DFT results

r2SCAN meta-GGA gives hexagonal Hf<sub>3</sub>N<sub>4</sub> (No. 176) a magnetic moment of 0.00 μB per formula unit.
r2SCAN+rVV10 gives Fr2EuAgBr6 (Fm-3m) a magnetic moment per formula unit of 6.0 μB.